{"compound": "InSb3S6", "space_group": "#11", "method": "r²SCAN+rVV10", "magnetic moment per formula unit [μB]": 0.00}
{"compound": "CaNiIn2", "space_group": "#63", "method": "DFT (r2SCAN)", "magnetic moment [μB/formula unit]": 0.00}
{"compound": "TiSi2N4", "space_group": "#11", "method": "DFT (r2SCAN)", "magnetic moment [μB/formula unit]": 0.00}
{"compound": "Rh3Zn2Al2", "space_group": "#139", "method": "DFT (r2SCAN)", "total magnetization per formula unit [μB]": 0.00}
{"compound": "Sc2ZrTa2C4", "space_group": "R-3m", "method": "DFT (r2SCAN)", "net moment per formula unit [μB]": 0.00}
{"compound": "Zn3Al24O40", "space_group": "#8", "method": "DFT (r2SCAN)", "remark": "the magnetic order is undecided", "net magnetic moment [μB per formula unit]": 1.99}
{"compound": "MnBPb", "space_group": "#11", "method": "optPBE-vdW", "remark": "another spin order may be lower", "magnetic moment per formula unit [μB]": 3.02}
{"compound": "BaP2O3N2", "space_group": "Pmn21", "method": "DFT (r2SCAN)", "total magnetization per formula unit [μB]": 0.00}